Computed values

We ran DFT (r2SCAN) on Cu₆Zn₃Ga [P2₁/m] and found that its elastic constant (C46) is 10.7 GPa.

When Zr₆NiAu₂ [P6̄2m] is calculated with DFT (r2SCAN), the elastic constant (C11) is 170 GPa, the elastic constant (C12) is 105 GPa, the elastic constant (C13) is 103 GPa, the elastic constant (C33) is 138 GPa and the elastic constant (C44) is 20.9 GPa.